crystal	symmetry	functional	result
InSnP	I4mm, tetragonal	r2SCAN	volume of the conventional unit cell 141.2 Å³; number of atoms in the cell 6; volume per atom 23.53 Å³
LaYPd$_4$	Cmcm, orthorhombic	r2SCAN	volume of the conventional unit cell (Z = 4) 487.2 Å³
Cs$_3$Ga$_2$BTe$_2$S$_4$	C2/c, monoclinic	r2SCAN+rVV10	volume of the conventional unit cell (Z = 4) 1774 Å³
shandite-type Co$_3$Sn$_2$S$_2$	-	AM05	volume of the conventional unit cell (hexagonal axes, Z = 3) 313.1 Å³